Computed values

| Formula | Space group | Method | Remark | E_form [eV per atom] | experiment |
|---|---|---|---|---|---|
| TlNpSe2F | P21/m, No. 11 | r2SCAN+rVV10 | - | -1.81 | - |
| Sc4Ru2PdGa | R-3m, No. 166 | WC | doubtful: it includes the strain energy of another functional's geometry | -0.71 | - |
| Pb2MnWO6 | Pnma | r2SCAN+U | - | -1.89 | - |
| cobalt(II) iodate | P21, No. 4 | r²SCAN | - | -0.52 | Co(IO3)2 (phase not stated): formation enthalpy -520.2 kJ/mol (298.15 K) |
| Fe3AlSi2 | P4/mmm | r²SCAN | - | -0.27 | - |
| Mo2VReS8 | Imm2, No. 44 | PET-OMat-S+D3(BJ) (machine-learned potential) | - | -0.95 | - |
| Ti2Mn2Ir2GaGe | P-4m2, No. 115 | r²SCAN | - | -0.56 | - |
| Ga2SnI6 | R3 | SCAN+rVV10 | - | -0.72 | - |
| LaVO4 | P21/c | r2SCAN+D3(BJ)-ATM | - | -3.29 | - |
| Li2AcAlTeSe2S | P1 | r²SCAN | - | -1.57 | - |
| Lu2BeO4 | C2/m | r²SCAN | - | -3.40 | - |
| CsHgVBr6 | C2, No. 5 | r2SCAN+U+rVV10 | - | -1.07 | - |
| aluminum monoselenide | Fm-3m, No. 225 | GGA-PBEsol | - | -0.45 | - |
| Cs2UOBr5 | I4mm, No. 107 | r2SCAN+U | - | -2.06 | - |
| TiSn7O16 | Immm, No. 71 | r²SCAN | - | -2.04 | - |
| Mg38GeO40 | Pm, No. 6 | HSE | - | -2.75 | - |
| Li2SrSiO4 | I-42m | SOGGA11 | - | -2.35 | - |
| wurtzite gallium arsenide | P63mc, No. 186 | HSE06+D3 | - | -0.41 | GaAs (zincblende, F-43m): formation enthalpy -0.384 eV/atom (298.15 K) |
| Co3Pd | P63/mmc, No. 194 | r²SCAN | - | 0.01 | - |
| Sc4SnBiTe2 | P2/m, No. 10 | r²SCAN | - | -1.08 | - |
| KRaYB6O12 | R3 | r²SCAN | - | -2.86 | - |
| Pd2MnIn | P4/mmm, No. 123 | r²SCAN | - | -0.54 | - |
| LaGd7Ga8O24 | Cm, No. 8 | r²SCAN | - | -2.94 | - |
| C18H20N8O2Pt | P-1 | r2SCAN+rVV10 | - | -0.12 | - |